Simulation summary

| compound | symmetry | system | theory | result |
|---|---|---|---|---|
| Na3Li(SO4)2·6H2O | R3c | - | rev-vdW-DF2 | bulk modulus 33 GPa |
| MnMoSe4 | P-6m2 | temperature: 600 K | r2SCAN+rVV10 | cubic anharmonic force as a percentage of the harmonic force at classical thermal displacements 19; four-phonon scattering as a percentage of all scattering of heat-carrying phonons 8; percentage of lattice thermal conductivity from wave-like tunnelling 0.00 |